Calculated properties

Compound	Space group	Theory	Remark	Result
orthorhombic indium orthovanadate	#65	r²SCAN	-	magnetic moment 0.00 μB per formula unit
rhombohedral Li$_{3}$CuF$_{6}$	#146	r²SCAN	doubtful: the cells may be in different spin or electronic states, so their differences needn't come from the stated change	total spin moment per formula unit 2.0 μB
orthorhombic Li$_{2}$PbSiO$_{4}$	#31	r²SCAN	-	magnetic moment 0.00 μB per formula unit
rhombohedral Ca$_{3}$CoMnO$_{6}$	#167	GGA-PBEsol	other calculations of this phase find no net moment	total magnetic moment 6.00 μB/formula unit
monoclinic LaMoO$_{4}$	#14	HSE	-	net magnetic moment 0.00 μB per formula unit
Hf2WTiO8	Pm	r²SCAN	another spin order may be lower	net magnetic moment 1.40 μB/formula unit
trigonal BaGeTeO$_{6}$	#149	r²SCAN	-	magnetic moment 0.00 μB/formula unit
monoclinic Zr$_{18}$Co$_{5}$Sn$_{4}$	#6	GGA-PBE	-	total spin moment 0.00 μB per formula unit